We ran PBEsol on S3Se2Sr6Te (space group Cm) (remark: doubtful: it relaxed to a cell whose proportions differ from the given one's by over 8%) and found that its conduction-band effective mass is 0.38 m₀.